Task: estimate the MS-B86bl result for Cu₃VSe₃Te [R3m].
Answer: unit cell volume (hexagonal axes, Z = 3) 548.9 Å³

Q: What does r2SCAN give for Ca3N2 [Ia-3]?
A: The volume of the conventional unit cell (Z = 16) is 1480 Å³.

Q: What does r2SCAN give for YScNi [P-62m]?
A: The unit-cell volume (Z = 3) is 190.5 Å³ and the volume per atom is 21.17 Å³.

Q: What does rigid-ion Morse (force field) give for Sr2GeO4 [Ama2]?
A: The cell volume (28 atoms) is 454.1 Å³.

Task: estimate the EAM (force field) result for Au₃Pd [P6₃/mmc].
Answer: unit cell volume 131.6 Å³ and number of formula units Z 2

Q: What does SOGGA give for In₃GaAs₄ [Pmm2]?
A: The volume of the unit cell is 211.8 Å³ and the number of atoms in the cell is 8.

Q: What does Stillinger-Weber (force field) give for Hg3ZnTe4 [Fmm2]?
A: The volume of the conventional unit cell is 1034 Å³ and the number of atoms in the cell is 32.

Task: estimate the rigid-ion Morse (force field) result for SnSiO₄ [P2].
Answer: unit cell volume 265.7 Å³, number of formula units Z 3 and volume per atom 14.76 Å³

Task: estimate the r2SCAN result for Li₂BeZnAs₂ [I4̄2d].
Answer: unit cell volume (24 atoms) 376.8 Å³

Q: What does r2SCAN give for Ba₆Sr₂Ca₃ [C2/m]?
A: The volume of the unit cell (22 atoms) is 1301 Å³ and the volume per atom is 59.13 Å³.

Q: What does PBEsol give for La3YAu4Ge4 [C2/m]?
A: The conventional cell volume is 540.9 Å³ and the number of formula units Z is 2.

Q: What does r²SCAN+rVV10 give for Mg₂Zn₃SeS₄ [I4̄m2]?
A: The volume of the unit cell is 424.0 Å³ and the number of formula units Z is 2.

Task: estimate the PET-MAD-S 1.6 (machine-learned potential) result for antiperovskite potassium auride oxide.
Answer: unit cell volume (Z = 1) 142.3 Å³ and volume per atom 28.47 Å³

Task: estimate the PBEsol+D3 result for Ga3AlN4 [P3m1].
Answer: volume of the conventional unit cell (8 atoms) 88.98 Å³ and volume per atom 11.12 Å³

Q: What does LDA give for TaGeC2 [P63mc]?
A: The volume of the conventional unit cell is 102.7 Å³ and the number of formula units Z is 2.

Task: estimate the LDA result for BeZnS₂ [Pmn2₁].
Answer: unit cell volume (Z = 2) 128.4 Å³ and volume per atom 16.05 Å³

Task: estimate the vdW-DF3-opt2 result for lanthanum magnesium titanate [P2₁/c].
Answer: unit cell volume 243.6 Å³ and number of formula units Z 2

Q: What does PET-OMat-S (machine-learned potential) give for HZO [Cm]?
A: The volume of the unit cell (24 atoms) is 357.1 Å³.

Q: What does PBEsol give for ZrSn₂GeO₈ [I4̄]?
A: The volume of the unit cell is 261.7 Å³ and the number of formula units Z is 2.

Q: What does MACE-MPA-0 (machine-learned potential) give for LiZrCoSi [P4/nmm]?
A: The volume of the unit cell is 111.5 Å³, the number of formula units Z is 2 and the volume per atom is 13.94 Å³.

Q: What does PBE+D3(BJ) give for BiLiOS [P4/nmm]?
A: The cell volume is 128.0 Å³, the number of atoms in the cell is 8 and the volume per atom is 16.00 Å³.

Q: What does r²SCAN+rVV10 give for Fe₂Au₅As₃ [P1]?
A: The unit cell volume (Z = 8) is 1353 Å³.

Q: What does r²SCAN+D4 give for SbAsBr₅F₃ [Cm]?
A: The unit cell volume is 581.6 Å³ and the number of atoms in the cell is 20.

Task: estimate the PET-OMAD-S (machine-learned potential) result for B2 ScRu.
Answer: cell volume 31.68 Å³ and number of atoms in the cell 2

Task: estimate the rev-vdW-DF2 result for Ta₈SeS₃ [I4mm].
Answer: unit cell volume (24 atoms) 420.2 Å³

Task: estimate the CHGNet 0.3.0 (machine-learned potential) result for cubic perovskite cesium tin fluoride.
Answer: volume of the unit cell (5 atoms) 108.2 Å³

Task: estimate the PBEsol result for Sr₂HfTiO₆ [P4/mmm].
Answer: unit cell volume 127.8 Å³ and number of atoms in the cell 10

Q: What does HSE06 give for MgCdTeS [Pm]?
A: The unit cell volume is 237.7 Å³ and the number of atoms in the cell is 8.

Task: estimate the r2SCAN result for Ca2Pb3Bi3 [Pmmm].
Answer: unit cell volume (8 atoms) 243.6 Å³ and volume per atom 30.45 Å³

Q: What does PBEsol give for NaGaGeO₄ [I4̄]?
A: The unit cell volume (14 atoms) is 200.3 Å³.

Task: estimate the PBEsol result for Fr₂CsScF₆ [I4/m].
Answer: cell volume (20 atoms) 440.7 Å³ and volume per atom 22.03 Å³

Q: What does r2SCAN give for GdMg₃Hg₄ [Im3̄m]?
A: The unit cell volume is 357.6 Å³ and the number of atoms in the cell is 16.